Computed values

| Formula | Space group | Theory | Volume per atom [Å³/atom] |
|---|---|---|---|
| WMg₂SrN₄ | I4̄2m | r2SCAN | 13.9 |